r2SCAN meta-GGA gives RuRh4 (R-3m) an E_hull of 18 meV per atom, a cohesive energy per atom of 5.60 eV/atom, a N(EF) of 1.16 per eV per atom, an unrenormalized Sommerfeld coefficient γ0 of 13.75 mJ/(mol K²) and a ρ of 12.45 g/cm^3. In experiments on Rh0.8Ru0.2 (alloy, Fm-3m), the Sommerfeld coefficient is 4.59 mJ/(mol K²) (low-temperature specific heat).

PBEsol+DMFT at 600 K with a fixed double counting predicts that Co2Si3 (Pcca) has a magnetic-ion share of the DMFT DOS at the gap edge where that share is smaller (0 if gapless or if a wide band sets the gap) of 0.00 % and an electronic heat capacity coefficient by DMFT of 6.90 mJ/(mol K²).

PET-OMat, harmonic, at constant volume, on a structure that the potential relaxed and DFT didn't predicts that Ba3FeTiN4 (C2/c) has a harmonic heat capacity at 298 K by a learned potential of 187.2 J/(mol K).

r2SCAN+U predicts that Mg3FeSi2O8 (Pmc21) has a Cv(50 K) of 15 J/(mol K), a Cv(100 K) of 73 J/(mol K), a Cv(200 K) of 178 J/(mol K), a Cv(298 K) of 238 J/(mol K), a Cv(600 K) of 311 J/(mol K) and a Cv(1000 K) of 333 J/(mol K).

r2SCAN meta-GGA predicts that Li2PdO2 (Immm) has a lattice vibrational entropy at 50 K of 4.0 J/(mol K), a lattice vibrational entropy at 100 K of 17.0 J/(mol K), a lattice vibrational entropy at 200 K of 51.0 J/(mol K), a lattice vibrational entropy at 298 K of 84.0 J/(mol K), a lattice vibrational entropy at 600 K of 158.5 J/(mol K) and a lattice vibrational entropy at 1000 K of 219.0 J/(mol K).

r2SCAN meta-GGA predicts that NbVAu (Cm) has an E_hull of 72 meV per atom, a cohesive energy per atom of 4.93 eV/atom, a N(EF) of 0.72 per eV per atom, an unrenormalized Sommerfeld coefficient γ0 of 5.10 mJ/(mol K²), a ρ of 11.58 g/cm^3 and a heat of formation with spin-orbit effects included of -0.123 eV/atom.

r2SCAN meta-GGA gives YSc2ZnN (P4/mmm) an E_hull of 57 meV per atom, a cohesive energy per atom of 4.70 eV/atom, a N(EF) of 0.56 per eV per atom, an unrenormalized Sommerfeld coefficient γ0 of 6.55 mJ/(mol K²) and a ρ of 4.64 g/cm^3.

r2SCAN+rVV10 predicts that Sr2InSbP (P21/m) has an E_hull of 121 meV per atom, a cohesive energy per atom of 3.51 eV/atom, a N(EF) of 0.41 per eV per atom, an unrenormalized Sommerfeld coefficient γ0 of 4.85 mJ/(mol K²), a ρ of 4.52 g/cm^3 and a heat of formation with spin-orbit effects included of -0.935 eV/atom.

r2SCAN+rVV10, quasi-harmonic to first order, at constant pressure, with the electrons' part, if any predicts that GaO (Pnnm) has a heat capacity at constant pressure at 300 K (r2SCAN) of 38.8 J/(mol K).

r2SCAN meta-GGA predicts that CuHf2Sb3 (P-4m2) has a softest optical mode frequency at q = 0 (negative if unstable) of 62.20 cm^-1, a directionally averaged linear coefficient of thermal expansion (CTE) at 300 K of 11.92 ppm/K, a Grüneisen parameter at 300 K of 1.909, an isobaric heat capacity Cp at T = 300 K of 150.48 J/(mol K) and an entropy S at T = 298.15 K of 248.22 J/(mol K).

r2SCAN meta-GGA predicts that double half-Heusler Ti2Ni2InSb has a Cv(50 K) of 28.2 J/(mol K), a Cv(100 K) of 81.6 J/(mol K), a Cv(200 K) of 126.0 J/(mol K), a Cv(298 K) of 138.0 J/(mol K), a Cv(600 K) of 147.0 J/(mol K) and a Cv(1000 K) of 148.8 J/(mol K).

r2SCAN meta-GGA gives Ag3AuTe2 (I4132) a lattice vibrational entropy at 50 K of 86.4 J/(mol K), a lattice vibrational entropy at 100 K of 168.6 J/(mol K), a lattice vibrational entropy at 200 K of 265.8 J/(mol K), a lattice vibrational entropy at 298 K of 324.6 J/(mol K), a lattice vibrational entropy at 600 K of 428.4 J/(mol K) and a lattice vibrational entropy at 1000 K of 504.6 J/(mol K).